Computed values

| formula | space group | theory | result |
|---|---|---|---|
| tetragonal TiRh | - | SG4 | unit cell volume (Z = 1) 28.92 Å³; volume per atom 14.46 Å³ |
| tetragonal YTi$_{2}$Al$_{4}$ | I4/mmm, #139 | r²SCAN | unit cell volume 257.5 Å³; number of atoms in the cell 14; volume per atom 18.39 Å³ |
| orthorhombic Al$_{4}$P$_{2}$AsSb | Pmm2, #25 | PET-OMAD-S (machine-learned potential) | cell volume V 183.7 Å³; number of atoms in the cell 8 |
| orthorhombic La$_{5}$PAs$_{4}$ | Immm, #71 | r²SCAN | unit cell volume 588.8 Å³; number of formula units Z 2 |
| nitratine (NaNO3) | R-3c | r²SCAN | unit cell volume (hexagonal axes) 365.4 Å³; number of atoms in the cell 30 |
| cristobalite-type GeO$_{2}$ | P4$_{1}$2$_{1}$2, #92 | GGA-PBE | volume of the unit cell 188.6 Å³; number of atoms in the cell 12 |
| monoclinic SrSn$_{3}$S$_{4}$ | P2$_{1}$, #4 | r²SCAN+rVV10 | unit cell volume (Z = 2) 402.9 Å³ |
| Tl2HgBr2Cl2 | C2/m | r²SCAN+rVV10 | conventional cell volume (Z = 2) 431.8 Å³; volume per atom 30.84 Å³ |